r²SCAN+rVV10 predicts that aluminum antimonide (I-43d, no. 220) has a net magnetic moment of 0.00 μB/formula unit.
r²SCAN+rVV10 gives lead polonide (Fm-3m, no. 225) a net magnetic moment of 0.00 μB/formula unit.
PBE0 predicts that TbMg4O(BO3)3 (Cm) (remark: 4f moments left out) has a net magnetic moment of 0.00 μB/formula unit.
r2SCAN predicts that Ge$_{2}$Pd$_{2}$U (I4/mmm) (remark: not the ground state) has a net magnetic moment of 2.79 μB/formula unit.
r²SCAN+rVV10 gives Hf4In2C3 (P-3m1) a net magnetic moment of 0.00 μB/formula unit.
r2SCAN gives ZnSc2O4 (Fd-3m) a net magnetic moment of 0.00 μB/formula unit.
r2SCAN gives MnAu2Sn6 (Immm) a net magnetic moment of 3.55 μB/formula unit.
HSE06 predicts that CaCoF<sub>4</sub> (I4<sub>1</sub>/a, no. 88) (remark: other calculations of this phase find no net moment) has a net magnetic moment of 3.0 μB/formula unit.
r2SCAN predicts that Sc<sub>3</sub>Hf<sub>4</sub>N<sub>8</sub> (C2/m, no. 12) has a net magnetic moment of 0.00 μB/formula unit.
r2SCAN gives Ru2HfGa (Fm-3m) a net magnetic moment of 0.00 μB/formula unit.
r2SCAN predicts that YSnGe (Cmcm, no. 63) has a net magnetic moment of 0.00 μB/formula unit.
r2SCAN gives Fe<sub>3</sub>N<sub>2</sub>S (Imm2, no. 44) a net magnetic moment of 0.00 μB/formula unit.
HSE06 gives cubic BAs (F-43m) a net magnetic moment of 0.00 μB/formula unit.
PBE+U gives CoCrF5 (Cmcm) (remark: another spin order may be lower) a net magnetic moment of 6.00 μB/formula unit.
r2SCAN gives TaCoNi (I4mm, no. 107) (remark: another spin order may be lower) a net magnetic moment of 0.62 μB/formula unit.
r2SCAN gives LiPtSn<sub>4</sub> (I4/mcm, no. 140) a net magnetic moment of 0.00 μB/formula unit.